Calculated properties

VCoRb₄O₆ (space group Amm2) by r2SCAN => magnetic moment 0.00 μB/formula unit
TlBiCd3Te5 (space group R3m) by r2SCAN+rVV10 => net moment per formula unit 0.00 μB
Ni₄CaSr (space group R3̄m) by r2SCAN (remark: the magnetic order is undecided) => net moment per formula unit 0.68 μB
PtFe₂Cr (space group I4̄m2) by PBEsol (remark: doubtful) => total magnetic moment 2.56 μB/formula unit
solid hydrogen peroxide (H₂O₂) by r2SCAN => total magnetic moment 0.00 μB per formula unit
GaIr₃AcGd (space group R3m) by r2SCAN (remark: the magnetic order is undecided) => total spin moment 7.1 μB per formula unit
AuCu3-type Pb₃U by PBEsol+SOC (remark: not the ground state; doubtful) => total magnetic moment per formula unit 1.78 μB
SbFeO₃ (space group Pm) by AM05 (remark: not the ground state) => total spin moment per formula unit 5.00 μB
Ga₂SiTe (space group I4̄2d) by r2SCAN => total spin moment 0.00 μB per formula unit
Nb2InC MAX phase (space group P63/mmc) by r2SCAN+rVV10 => net magnetic moment per f.u. 0.00 μ_B
Fe2AsI (space group P4mm) by LDA (remark: another spin order may be lower) => total spin moment 4.64 μB per formula unit
ZrFe₂Ge₂ (space group I4/mmm) by r2SCAN (remark: other calculations of this phase find no net moment) => total spin moment per formula unit 4.80 μB
GdU2O6F (space group Aem2) by r2SCAN (remark: the magnetic order is undecided) => net moment per formula unit 9.0 μB
jimboite (manganese orthoborate) by r2SCAN+U => magnetic moment 0.00 μB per formula unit
Na₆O₄ (space group C2/m) by r2SCAN+rVV10 => net moment per formula unit 0.00 μB
LiSn2As2 (space group R-3m) by rev-vdW-DF2 => magnetic moment per formula unit 0.00 μB
double perovskite SmSr₂SbO₆ by r2SCAN (remark: 4f moments left out) => total spin moment 0.00 μB per formula unit
AlMnCl₆ (space group C2/m) by HSE06 (remark: another spin order may be lower) => total spin moment per formula unit 4.0 μB
Ni₃Rh₂ (space group Immm) by PBEsol (remark: doubtful) => net magnetic moment 0.70 μB/formula unit
KGaCr2O8 (space group C2/m) by r2SCAN => net magnetic moment 0.00 μB per formula unit
NaAgCO3 (space group Ibca) by r2SCAN => total moment μ_tot 0.00 μB per formula unit
CuGe₂O₅ (space group Pmma) by r2SCAN => total magnetic moment 0.00 μB/formula unit
PdCu₃Cs₂F₁₂ (space group R3̄m) by r2SCAN => total spin moment 1.00 μB/formula unit
CeMgTl (space group P-62m) by r2SCAN => total magnetic moment 0.00 μB/formula unit